At the r2SCAN+rVV10 level, Tl2NpTe3 (C2/m) shows a DOS effective mass md* of the conduction band of 12 m_0, an effective DOS Nc (T = 300 K) of 1e+21 per cm³, a gap to the next-higher conduction band in the same spin channel of 0.00 eV, a mh* of 0.46 m_0, a density of states effective mass of holes of 1.1 m_0 and a valence-band effective DOS at 300 K of 2.7e+19 per cm³.
At the rev-vdW-DF2 level, orthorhombic lanthanum iron oxide (Pnma) shows a site-resolved spin magnetic moment of Fe of 2.48 μ_B. Measurements on it find an ordered moment of 4.6 μB (for Fe).
At the r2SCAN level, LaMgNi4 (F-43m) shows a volume scaling exponent of the magnetic moment of 2.30 and an inverse volume compressibility of 117 GPa.
According to r2SCAN, SrCaMgPBi (Cmc21) (remark: doubtful) has a static dielectric constant κ of 15.5.
According to LDA, MgSi2O5 (Cmcm) (cell parameters taken from MgTi2O5) has a calculated energy band gap of 2.75 eV.
According to r2SCAN, LaPt5Si2 (Immm) has a volume-normalized absorption cross section of a small nanosphere in water (400–700 nm) of 16 μm²/μm³ and a volume-normalized absorption cross section of a small nanosphere in water (700–1350 nm) of 5.4 μm²/μm³.
According to r2SCAN+rVV10, B2 IrAl (Pm-3m) has a density of states N(E) averaged over approximately EF ± 0.4 eV of 0.332 states/eV per atom.
According to HSE06, C12H14BiBr5N2 (P21) has a calculated direct band gap of 2.27 eV, a calculated Eg^SOC of 1.83 eV and a calculated smallest direct gap including spin–orbit coupling (SOC) of 1.83 eV.
At the r2SCAN+U+rVV10 level, Rb2AgCrCl6 (Fm-3m) shows an atomic volume of 25.1 A^3/atom.
At the r2SCAN level, EuGaAl3 (I4mm) shows a magnetic moment of 1.41 μ_B/atom.
At the r2SCAN level, K2CdFCl3 (Immm) shows an atomic volume of 26.0 A^3/atom.
At the r2SCAN level, MgZnSiAl2 (I4mm) (cell parameters taken from MgZnGaAl2) shows a density of states N(E) averaged over approximately EF ± 0.2 eV of 0.382 states/eV per atom.